DFT results

Compound & Space group & System & Functional & Remark & Result \\
\hline
MgHgS2 & #166 & - & DFT (PBEsol) & - & static dielectric constant 8.6 \\
GeSc2S2Te2 & #44 & -0.75% uniaxial strain along [010] & r2SCAN+rVV10 & - & average volume per atom 24.6 Å³ per atom \\
germanium-oxygen glass (33.3 at.% Ge and 66.7 at.% O) & - & Ag interstitial defect, mean over sites & HSE06 hybrid DFT & this method missed its lab check; a learned potential made the glass; only 1 of 6 sites gave a value & vertical (Franck–Condon) +1 → +2 transition level above the VBM -1.00 eV; energy separation from the vertical +1 → +2 level up to the conduction band edge 6.13 eV \\
Ni4S & P-421c & - & r2SCAN meta-GGA & - & ρλ product along the least favorable axis 27.8 ×10⁻¹⁶ Ω m² \\